When the GaP(110) [F-43m]/Ge(110) [Fd-3m] interface, lattice match 3 is calculated with r2SCAN+rVV10 (remark: this method missed its lab check), the valence offset (film less substrate) is -1.01 eV and the conduction offset (film less substrate) is 0.40 eV. In experiments on the interface of Ge with GaP, the valence band offset is 0.8 eV (in size, (110) face, amorphous Ge on GaP(110), photoemission) and the conduction band offset is 0.77 eV (in size, (110) face, amorphous Ge on GaP(110), photoemission). We ran HSE06 hybrid DFT on thallium gadolinium telluride (Tl<sub>9</sub>GdTe<sub>6</sub>) (I4/m) and found that its theoretical band gap is 0.72 eV.